According to r²SCAN, the Co4Ni(1 2 1) surface (space group I4/m, No. 87) has an E_vac − E_F of 4.98 eV.
According to r2SCAN+rVV10 shifted to the HSE06 gap, KMgAlCl6 (space group P-31c, No. 163) has an ordinary-ray index of refraction at a wavelength of 589 nm of 1.67 and a refractive index at 589 nm for light polarized along c of 1.66.
According to r2SCAN+rVV10, SrYCuTe3 (space group Cmcm) has a normalized first moment of the occupied Te 5p projected density of states about the VBM of -2.67 eV.
According to r²SCAN, BeB6C (space group C2/m, No. 12) has an atomic volume of 7.1 Å3/atom.
According to r²SCAN, Ni3GeS (space group Pmc21) has an avg. Bader charge (Ni) of 0.15 e, an avg. Bader charge (Ge) of 0.15 e and an avg. Bader charge (S) of -0.61 e.
At the r²SCAN level, LaMn2GeC (space group Cmcm) shows an elastic modulus c44 of 52.2 GPa, an elastic modulus c55 of 84.3 GPa and an elastic modulus c66 of 66.3 GPa.
According to rMS-RPBEl, Ta2MoSi2C5 (space group P3m1, No. 156) (P3m1 chemical order, 21% hetero-pairs) has a calculated electronic band gap of 0.00 eV.
At the r²SCAN level, Mn4Fe3Al (space group Immm) shows a shear modulus of 70.6 GPa, a tensile modulus of 175 GPa, a Poisson's ratio ν of 0.24, a density of 6.75 g/cm3, a bulk modulus of 111 GPa and an A_U of 2.9.
According to SCAN, Ge3Si2C (space group P3m1, No. 156) ((10-10) biaxial strain, ε = +1%) has a calculated electronic band gap of 0.00 eV.
According to PBEsol+SOC, LiRh2NiC (space group P4/mmm, No. 123) has an average DOS within approximately ±0.2 eV of the Fermi level of 0.849 states/eV per atom.
According to PBEsol, InAl4P5 (space group R3m) has a directionally averaged hole effective mass (harmonic mean) of 0.361 m_e, a polycrystalline shear modulus in the Voigt-Reuss-Hill approximation of 42.30 GPa, an E_Hill of 108.3 GPa, a C11 of 146.6 GPa and a C12 of 53.95 GPa.
According to PET-OMat-S (machine-learned potential), Y2Hf3TiIr4 (space group C222) has a polycrystalline shear modulus in the Voigt-Reuss-Hill approximation of 31.05 GPa, an E_Hill of 86.58 GPa, a highest Γ-point phonon frequency of the simulation cell of 264.7 1/cm, a mixing enthalpy with respect to I4/mmm YTi2Ir2 and I4/mmm YHf2Ir2 of 10.94 meV/atom, a polycrystalline Poisson's ratio ν (Hill average) of 0.394 and a polycrystalline longitudinal sound velocity of 3.857 km/s.
According to LDA, Cs2TeCl4I2 (space group I4/mmm, No. 139) (pressurized to 3 GPa) has a calculated E_g^dir of 1.477 eV.
According to r²SCAN, the 99Ru Mössbauer spectrum of LaRu3Si2 (space group P6/mmm, No. 191) has a Ru isomer shift δ (vs. Ru metal) of -0.42 mm/s, a Ru quadrupole interaction eQV_zz of 0.58 mm/s, a principal component of the electric field gradient at the ruthenium site of 7.49 ×10²¹ V/m² and a η of the EFG at Ru of 0.82.
At the r²SCAN level, YNi3ZnB (space group P6/mmm) shows a calculated electronic band gap of 0.00 eV.
At the r²SCAN level, La2ScRh4Sb3 (space group P-4m2, No. 115) shows a principal component of the electric field gradient at the lanthanum site of 5.45 ×10²¹ V/m², a η of the EFG at La of 0.03, a modulus of the lanthanum nuclear quadrupole coupling e²Qq/h of 27.2 MHz, a highest-frequency La NQR line of 5.82 MHz, a principal component of the electric field gradient at the scandium site of 3.41 ×10²¹ V/m² and a η of the EFG at Sc of 0.00.
At the HSE06 level, BaSc(PO4)2 (space group P-3m1) shows a calculated bandgap E_g for a single spin orientation of 6.58 eV.
According to r²SCAN, BaSbO3 (space group C2/m, No. 12) has an energy offset between the first and second valence bands of 2.15 eV.
According to r2SCAN+SOC, rock-salt TiC (space group Fm-3m) (remark: The undoped crystal's own electrons and holes change the coefficient by 10 μV/K or more up to 10²¹ per cm³ at 300 K, up to 10²¹ at 600 K and up to 10²¹ at 900 K, and the second set's often at heavier doping and lower temperature too. Those values, of which some even have their sign reversed, hang on the overlap, and on giving electrons and holes the same relaxation time. r2SCAN can close a real gap. HSE06 gives these bands no gap) has a Seebeck coefficient S (undoped, DOS scattering, 300 K) of -3 μV K⁻¹, a Seebeck coefficient S (undoped, DOS scattering, 600 K) of -4 μV K⁻¹ and a Seebeck coefficient S (undoped, DOS scattering, 900 K) of -5 μV K⁻¹.
According to r²SCAN, a Ge–O defect pair (Ge_{Si}–O_{N}) in beta-Si3N4 has an E(d = 3.38 Å) − E(nearest pair) for q = +1 (lowest found) of 0.08 eV and an E(d = 3.91 Å) − E(nearest pair) for q = +1 (lowest found) of 0.06 eV.
At the r2SCAN+U level, CrWO4 (space group P-42_1m, No. 113) shows a largest atomic magnetic moment of 2.49 μB, a net magnetization of 0.73 T and an energetic preference for ferromagnetism over the lowest-lying alternative ordering of 6 meV per magnetic atom.
According to r2SCAN+rVV10 with HSE06 band edges, HfSe2 on ZrSeS has a CBO (HfSe2 relative to ZrSeS) of 0.112 eV.
According to r2SCAN+U, Rb2CoF4 (space group I4/mmm, No. 139) has a ΔE_hull of 0.0 meV/atom and a density of 4.33 g/cm3.
At the optB86b-vdW level, NpAlGa (space group P6/mmm, No. 191) (ε_biax = +3.6% in the (0001) plane, all other strains zero) shows a net magnetic moment μ of 1.23 Bohr magnetons per atom.